Simulation summary

| Crystal | Symmetry | System | Method | Remark | Highest zone-center phonon frequency [cm⁻¹] |
|---|---|---|---|---|---|
| GaMo2C | C2/m, no. 12 | - | PET-OMat-S (machine-learned potential) | without LO-TO splitting | 606 |
| CdRuBaH6 | Cm, no. 8 | - | PET-OMAD-S+D3(BJ) (machine-learned potential) | without LO-TO splitting | 1937 |
| Al23V4 | P6_3/mmc, no. 194 | - | DFT (r2SCAN) | without LO-TO splitting | 427 |
| ruthenium metal | - | - | CHGNet 0.3.0 (machine-learned potential) | without LO-TO splitting | 99 |
| TlNaK2I4 | P2/m, no. 10 | - | DFT-PBEsol | without LO-TO splitting | 130 |
| BAl3Sb4 | R3m, no. 160 | - | PET-MAD-S 1.6 (machine-learned potential) | without LO-TO splitting | 530 |
| W2TaS2Se4 | P3m1, no. 156 | - | rVV10 | without LO-TO splitting | 355 |
| Pt2Mo | Immm, no. 71 | - | DFT (r2SCAN) | has imaginary modes; without LO-TO splitting | 181 |
| zinc metaborate | C2/c, no. 15 | - | hybrid DFT (HSE06) | without LO-TO splitting | 1165 |
| HgCo5 | Cmmm, no. 65 | - | DFT-PBEsol | without LO-TO splitting | 275 |
| Hg4Ag5 | I4/mmm | - | SevenNet-0 (machine-learned potential) | without LO-TO splitting | 102 |
| NbTlBa2O6 | R-3, no. 148 | - | MACE-MPA-0 (machine-learned potential) | without LO-TO splitting | 688 |
| MgCaSrAsP | Cmc2_1, no. 36 | - | r2SCAN+rVV10 | without LO-TO splitting | 315 |
| GaCdCaSr | F-43m, no. 216 | - | hybrid DFT (HSE06) | without LO-TO splitting | 155 |
| Sc3In2GaN6 | P-3m1 | - | DFT-PBEsol | without LO-TO splitting | 624 |
| Mn3Ag4In | I4/mmm | - | MACE-MPA-0 (machine-learned potential) | not the ground state; without LO-TO splitting | 190 |
| YLa2Mg | P4mm, no. 99 | - | MACE-MPA-0 (machine-learned potential) | without LO-TO splitting | 197 |
| NaCa2CsCl6 | R3 | - | DFT (r2SCAN) | without LO-TO splitting | 265 |
| AuSi | Immm, no. 71 | using the CuSi cell parameters | DFT-PBEsol | without LO-TO splitting | 612 |
| NbSnS2Se2 | P-6m2 | - | r2SCAN+D3(BJ) | without LO-TO splitting | 371 |
| TaCsB2O6 | Pmn2_1, no. 31 | - | DFT (r2SCAN) | without LO-TO splitting | 1532 |
| ScYNa2S4 | P-3m1, no. 164 | - | DFT-PBEsol | without LO-TO splitting | 348 |
| Co3CuN | Pm-3m | - | hybrid DFT (HSE06) | without LO-TO splitting | 683 |
| VTaCa2O6 | P2_1/c, no. 14 | - | r2SCAN+U | without LO-TO splitting | 817 |